Computed values

Pb3Zn2Te5 (space group I-4m2), at the lattice parameters of Zn2Hg3Te5 / PBEsol / lowest Γ-point phonon frequency excluding acoustic modes (imaginary reported as negative) -53.37 1/cm
SnNbTiC (space group P-6m2) / PET-OMat-S (machine-learned potential) / lowest Γ-point phonon frequency excluding acoustic modes (imaginary reported as negative) 75.54 1/cm
C8H10N2 (space group P21/c) / rVV10 / lowest Γ-point phonon frequency excluding acoustic modes (imaginary reported as negative) 51.93 1/cm
ScTiZr6Cu4 (space group I4mm), -1.2% biaxial strain in the (001) plane / r2SCAN / lowest Γ-point phonon frequency excluding acoustic modes (imaginary reported as negative) 72.03 1/cm
GeSi3 (space group C2/m) / PBEsol / lowest Γ-point phonon frequency excluding acoustic modes (imaginary reported as negative) 88.50 1/cm / average lattice thermal conductivity at 300 K 48.36 W/m·K / isotopically pure lattice thermal conductivity κ_pure at 300 K, averaged over x, y and z 53.40 W/m·K; vs experiment: Si0.75Ge0.25 (alloy, amorphous): thermal conductivity 0.76 W/(m K) (298 K, cross-plane, sputtered film)
SnAgSb (space group F-43m), +2.25% uniaxial deformation along [001], cell otherwise fixed / PBEsol+D3(BJ) / lowest Γ-point phonon frequency excluding acoustic modes (imaginary reported as negative) 71.05 1/cm
Ga4HgAs4Se (space group R3m) / HSE06 / lowest Γ-point phonon frequency excluding acoustic modes (imaginary reported as negative) 26.91 1/cm
AgGaSnO4 (space group I-4) / PBEsol / lowest Γ-point phonon frequency excluding acoustic modes (imaginary reported as negative) 40.92 1/cm
W4Ti (space group R-3m), at the lattice parameters of TiTa4 / PET-OMat-S (machine-learned potential) / lowest Γ-point phonon frequency excluding acoustic modes (imaginary reported as negative) 129.5 1/cm
full-Heusler SnPd2Mn / LDA / lowest Γ-point phonon frequency excluding acoustic modes (imaginary reported as negative) 112.5 1/cm
Zn2AuMg (space group I-4m2) / r2SCAN / lowest Γ-point phonon frequency excluding acoustic modes (imaginary reported as negative) 98.53 1/cm
L10 CuAu, -1.6% uniaxial strain parallel to [001] / HSE06 / lowest Γ-point phonon frequency excluding acoustic modes (imaginary reported as negative) 134.7 1/cm
KNaH2 (space group R3m) / r2SCAN / lowest Γ-point phonon frequency excluding acoustic modes (imaginary reported as negative) 68.26 1/cm / ε_∞ (isotropic average) 2.761 / directionally averaged long-wavelength refractive index 1.661 / refractive index difference n_e − n_o -0.011
Ag2ZnSiS2Se2 (space group Fmm2) / PET-OMAD-S (machine-learned potential) / lowest Γ-point phonon frequency excluding acoustic modes (imaginary reported as negative) 38.99 1/cm
α-Mg2C3, [001], [010] shear strain component = +6.75% / r2SCAN / lowest Γ-point phonon frequency excluding acoustic modes (imaginary reported as negative) 113.1 1/cm / ε_∞ (isotropic average) 5.186 / directionally averaged long-wavelength refractive index 2.277
MgCN2 (space group P63/mmc), P = 1.5 GPa / r2SCAN / lowest Γ-point phonon frequency excluding acoustic modes (imaginary reported as negative) 23.10 1/cm / average lattice thermal conductivity at 300 K 27.09 W/m·K / κ_L perpendicular to c at 300 K 27.61 W/m·K / phonon thermal conductivity along the c-axis at 300 K 26.06 W/m·K / isotopically pure lattice thermal conductivity κ_pure at 300 K, averaged over x, y and z 28.02 W/m·K
Cd5OTe4 (space group I-4m2) / PBEsol / lowest Γ-point phonon frequency excluding acoustic modes (imaginary reported as negative) 20.19 1/cm / average lattice thermal conductivity at 300 K 1.009 W/m·K / κ_L perpendicular to c at 300 K 1.238 W/m·K / isotopically pure lattice thermal conductivity κ_pure at 300 K, averaged over x, y and z 1.013 W/m·K
Sc2Se3 (space group R-3m) / optPBE-vdW / lowest Γ-point phonon frequency excluding acoustic modes (imaginary reported as negative) 61.25 1/cm
AlGaPSb (space group Pmm2) / r2SCAN / lowest Γ-point phonon frequency excluding acoustic modes (imaginary reported as negative) 84.60 1/cm / average lattice thermal conductivity at 300 K 31.26 W/m·K / isotopically pure lattice thermal conductivity κ_pure at 300 K, averaged over x, y and z 32.20 W/m·K
AlV3Nb2 (space group R-3m), (11-20) plane strained biaxially by +2.4%, remaining dimensions unchanged / PET-OMAD-S (machine-learned potential) / lowest Γ-point phonon frequency excluding acoustic modes (imaginary reported as negative) 117.5 1/cm
Bi4Ga4CdTe (space group R3m), ε_biax = -1.5% in the (11-20) plane / r2SCAN / lowest Γ-point phonon frequency excluding acoustic modes (imaginary reported as negative) 21.68 1/cm
Ag2Rb2SeTe (space group P-6m2) / MACE-MPA-0 (machine-learned potential) / lowest Γ-point phonon frequency excluding acoustic modes (imaginary reported as negative) 32.19 1/cm
Li3Tl (space group Fm-3m), -0.5% biaxial strain in the (111) plane / HSE06 / lowest Γ-point phonon frequency excluding acoustic modes (imaginary reported as negative) 184.4 1/cm
BaMgS2 (space group Cmcm) / HSE06 / lowest Γ-point phonon frequency excluding acoustic modes (imaginary reported as negative) -43.04 1/cm